First-principles data

crystal & space group & system & functional & remark & result \\
\hline
C9Sc4V7 & Cm & - & r2SCAN meta-GGA & - & net magnetic moment μ 0.00 Bohr magnetons per atom \\
Ca2CuGa3Ge4 & P-4m2 & - & r2SCAN meta-GGA & - & electric field gradient V_zz at Ca -0.40 ×10²¹ V/m²; Ca-site field-gradient asymmetry parameter 0.37; magnitude of the Ca quadrupole coupling constant 0.394 MHz; highest Ca NQR frequency 0.083 MHz; electric field gradient V_zz at Cu -1.58 ×10²¹ V/m²; Cu-site field-gradient asymmetry parameter 0.00 \\
BaPt2S4 & P2_1/m & - & r2SCAN meta-GGA & - & electric field gradient V_zz at Ba -4.09 ×10²¹ V/m²; Ba-site field-gradient asymmetry parameter 0.26; magnitude of the Ba quadrupole coupling constant 23.3 MHz; highest Ba NQR frequency 11.8 MHz \\
low-temperature covellite (CuS) & - & electron carriers & r2SCAN+SOC & The undoped crystal's own electrons and holes change the coefficient by 10 μV/K or more up to 10²¹ per cm³ at 300 K, up to 10²¹ at 600 K and up to 10²¹ at 900 K, and the second set's often at heavier doping and lower temperature too. Those values, of which some even have their sign reversed, hang on the overlap, and on giving electrons and holes the same relaxation time. r2SCAN can close a real gap. HSE06 gives these bands no gap & Seebeck coefficient at 900 K and a carrier concentration of 1e+18 cm⁻³ 24 μV/K; Seebeck coefficient at 900 K and a carrier concentration of 1e+19 cm⁻³ 24 μV/K; Seebeck coefficient at 900 K and a carrier concentration of 1e+20 cm⁻³ 24 μV/K; Seebeck coefficient at 900 K and a carrier concentration of 1e+21 cm⁻³ 27 μV/K \\